compound	symmetry	case	functional	remark	result	measured
KAlSe2	I4/mcm	-	r2SCAN	-	theoretical E_g^dir 3.667 eV	-
Cs(H2SeO3)(HSeO3)	P1	-	r2SCAN	-	H–O nearest-neighbor distance 1.01 angstrom; Se–O nearest-neighbor distance 1.65 angstrom; Cs–O nearest-neighbor distance 3.07 angstrom	-
Ag2SnTeSe2	Cmc21	Ag vacancy	r2SCAN+rVV10 with HSE06 band edges	-	ε(0/-1) − E_v 0.07 eV; E_c − ε(0/-1) 0.68 eV	-
V2NiAu	P4/mmm	-	r2SCAN	-	Drude plasma frequency 3.60 eV; root-mean-square Fermi velocity 2.68 ×10⁵ m/s; product of resistivity and mean free path 11.0 ×10⁻¹⁶ Ω m²; lowest free-carrier plasma energy 3.41 eV; largest principal value of ω_p 3.70 eV; ρλ along the most favorable axis 10.1 ×10⁻¹⁶ Ω m²	-
Ni9PtGe2	P4/mmm	-	r2SCAN	-	net spin moment 0.31 μB per atom	-
cubic BAs	F-43m	B vacancy	HSE06	-	ε(0/-1) − E_v 0.76 eV; E_c − ε(0/-1) 1.07 eV; ε(-1/-2) − E_v 1.13 eV; E_c − ε(-1/-2) 0.70 eV; ε(-2/-3) − E_v 1.55 eV; E_c − ε(-2/-3) 0.28 eV	-
BaAl2Te4	P4/nbm	Ni-on-Al substitution, 2c lattice site at (0.75, 0.25, 0) in reduced coordinates	r2SCAN+rVV10 with HSE06 band edges	-	ε(+1/0) − E_v 0.28 eV; E_c − ε(+1/0) 1.98 eV; ε(0/-1) − E_v 1.05 eV; E_c − ε(0/-1) 1.20 eV	-
CrP5O15	Pc	-	r2SCAN+U+rVV10	-	formation energy from the elements -2.09 eV atom⁻¹	-
Hg3Zn2S4Te	R3m	-	r2SCAN	-	mean atomic volume 25.1 A^3/atom	-
NaYb2OsO6	Pmn2_1	-	r2SCAN shifted to the HSE06 gap	-	n_a(589 nm) 2.30; n (E ∥ b, λ = 589 nm) 2.09; refractive index at 589 nm for light polarized along c 2.45	-
SrZrAs2	R-3m	(10-11)-oriented surface, outermost layer As, subsurface Zr	r2SCAN+rVV10	-	workfunction 5.22 eV	-
Sc3P2Te	P6_3/mmc	-	PBEsol + spin-orbit coupling	-	Drude plasma frequency in the a direction 3.8 eV; ħω_p,c 0.59 eV	-
Ir2CuPt	Fm-3m	-	LDA	doubtful: the cell is unstable against strain in DFT	elastic stiffness c11 169.1 GPa; elastic stiffness c12 379.6 GPa; elastic stiffness c44 116.5 GPa	-
2H-TaS2	-	ε_[1-100] = +2.4%, uniaxial	GW (G0W0@PBE)	-	electronic density of states near the Fermi level (within about 0.2 eV) 0.736 states/eV per atom	-
BaSnO2	Cc	-	r2SCAN	-	bulk modulus 54 GPa	-
La4FeGe	P-1	-	r2SCAN	-	formation energy from the elements -0.27 eV atom⁻¹	-
SrSc2S4	Pnma	Mg-on-Sc substitution, growth environment most conducive to this defect, lattice site 4c (0.06, 0.25, 0.39)	r2SCAN with HSE06 band edges	further charges may be stable	defect formation energy at the valence band maximum (q = +1) 0.96 eV; defect formation energy at the valence band maximum (q = -1) 1.28 eV	-
Cu	-	-	HSEsol	-	bulk modulus 148 GPa	bulk modulus 140 GPa (293 K, soft)
MgSc2S4(100) (Fd-3m)/TeO2(100) (P4_12_12) junction	-	-	r2SCAN+rVV10	-	ideal work of separation (W_sep) 1.18 J m⁻²; minimum interfacial distance 1.96 angstrom; potential step due to the interface dipole 1.58 eV	-
interfacial Al_Ge or Al_Si defect in the Si0.5Ge0.5/Si(111) heterostructure	-	0.65×10¹⁴ cm⁻²	r2SCAN	the alloy is an ordered stand-in	segregation energy relative to bulk silicon -0.27 eV; E_seg (relative to bulk Si0.5Ge0.5) 0.07 eV	-
Cd23PtSe24	P-1	-	HSE06	-	mean atomic volume 24.7 A^3/atom	-
CaH4P2O8	P-1	holes	HSE06 + spin-orbit coupling	The holes are so heavy that they may hop rather than move in bands, which the calculation assumes	thermoelectric power at 900 K and a carrier density of 1e+18 cm⁻³ 845 μV K⁻¹; thermoelectric power at 900 K and a carrier density of 1e+19 cm⁻³ 647 μV K⁻¹; thermoelectric power at 900 K and a carrier density of 1e+20 cm⁻³ 449 μV K⁻¹; thermoelectric power at 900 K and a carrier density of 1e+21 cm⁻³ 250 μV K⁻¹	-
SrBiO3	R3	holes	HSE06 + spin-orbit coupling	The holes are so heavy that they may hop rather than move in bands, which the calculation assumes	thermoelectric power at 300 K and a carrier density of 1e+18 cm⁻³ 826 μV K⁻¹; thermoelectric power at 300 K and a carrier density of 1e+19 cm⁻³ 628 μV K⁻¹; thermoelectric power at 300 K and a carrier density of 1e+20 cm⁻³ 429 μV K⁻¹; thermoelectric power at 300 K and a carrier density of 1e+21 cm⁻³ 227 μV K⁻¹	-
RbInBr6	P1	-	r2SCAN+rVV10	-	mean Bader atomic volume of rubidium 30.1 Å^3; mean Bader atomic volume of indium 18.7 Å^3; mean Bader atomic volume of bromine 38.5 Å^3	-